Simulation summary

Task: estimate the r2SCAN+rVV10 result for C17H15ClO3S (P-1).
Answer: avg. Bader charge (C) 0.03 e, avg. Bader charge (H) 0.06 e, avg. Bader charge (O) -1.30 e, avg. Bader charge (S) 2.70 e and avg. Bader charge (Cl) -0.27 e

Q: What does r2SCAN+rVV10 give for NiAl(110) on NbC(110) (rock salt structure)?
A: The interfacial cleavage energy is 3.44 J m⁻², the work of adhesion Wad (at most 2γ_metal) is 3.44 J m⁻² and the interface spacing is 2.06 angstrom.

Q: What does DFT (LDA) give for an ultrathin sheet of SnGeSSe (P21/m) (1 layer thick)?
A: The cleaving energy is 0.38 J m⁻².

Q: What does r2SCAN+D4 give for Sb3AsTe6 (Cm)?
A: The energy barrier for interlayer sliding is 2.23 meV Å⁻² and the interlayer slip barrier (harder-to-shear interface if there are two) is 2.23 meV Å⁻².

Q: What does DFT-r2SCAN give for Pa2ThLa3N6 (C2/m)?
A: The absorption cross section per unit volume of a small sphere in water from 400 to 700 nm is 25 μm²/μm³ and the absorption cross section per unit volume of a small sphere in water from 700 to 1350 nm is 12 μm²/μm³.

Task: estimate the DFT-r2SCAN result for the (101) surface of HfVSi (P4/nmm) (ending in Hf over Hf and, on the other side, ending in V over 2 Si).
Answer: mean surface energy γ 2.90 J m⁻² and mean tensile surface stress averaged over in-plane directions 1.6 N/m

Q: What does DFT-r2SCAN give for In2Pd4Hf3 (P-3m1)?
A: The DOS at EF with SOC is 0.41 per eV per atom.

Task: estimate the DFT-r2SCAN result for Pt4Au (Immm).
Answer: reflectivity for light of wavelength 450 nm 68 %, reflectivity for light of wavelength 550 nm 74 %, reflectivity for light of wavelength 633 nm 77 % and reflectivity for light of wavelength 650 nm 77 %

Q: What does r2SCAN+rVV10 give for Cmcm ZrSi(001) on C2/c MgGeO3(110) (remark: this method failed a lab check: work of separation)?
A: The work of separation (WoS) is 1.23 J m⁻².

Q: What does DFT-r2SCAN give for Cu3Pt4 (R3)?
A: The interband part of Im ε(ω) at a photon energy of 0.5 eV is 126, the interband part of Im ε(ω) at a photon energy of 0.75 eV is 99, the interband part of Im ε(ω) at a photon energy of 1 eV is 78, the interband part of Im ε(ω) at a photon energy of 1.25 eV is 61, the interband part of Im ε(ω) at a photon energy of 1.5 eV is 43 and the interband part of Im ε(ω) at a photon energy of 2 eV is 23.

Q: What does BEEF-vdW give for Sn2GeSi (I-42d)?
A: The heat of formation is 0.10 eV/atom.

Q: What does DFT-r2SCAN give for Sn2K2Ge2O7 (P-3m1)?
A: The avg. Bader charge (K) is 0.87 e, the avg. Bader charge (Sn) is 1.33 e, the avg. Bader charge (Ge) is 2.48 e and the avg. Bader charge (O) is -1.34 e.